Task: estimate the r2SCAN+rVV10 result for KMnZrSe3 (Cmcm).
Answer: transport spin polarization -100 %